Computed values

| formula | space group | theory | result |
|---|---|---|---|
| AgAlSeTe | I2_12_12_1 | r2SCAN meta-GGA | unit cell volume 441.6 Å³; number of formula units Z 4 |
| ordered Al0.8Ga0.2As | I-4 | GFN1-xTB (tight binding) | conventional cell volume 442.6 Å³; number of atoms in the cell 20 |
| CaBi6S4 | R-3m | r2SCAN meta-GGA | volume of the conventional unit cell (hexagonal axes) 1029 Å³; number of atoms in the cell 33 |
| In3Al2P3Sb2 | Imm2 | DFT (PBEsol) | unit cell volume 527.5 Å³; number of formula units Z 2; volume per atom 26.38 Å³ |
| Li2Co3NbO8 | R-3m | DFT (PBE) | cell volume (hexagonal axes) 413.7 Å³; number of formula units Z 3 |
| ThNi2Si2 | I4/mmm | r2SCAN meta-GGA | unit cell volume (10 atoms) 157.2 Å³ |
| GaBAs2 | R3m | MACE-MPA-0 (machine-learned potential) | unit cell volume (hexagonal axes) 225.7 Å³; number of formula units Z 3 |
| KIr2B2 | I4/mmm | r2SCAN meta-GGA | cell volume 182.1 Å³; number of atoms in the cell 10 |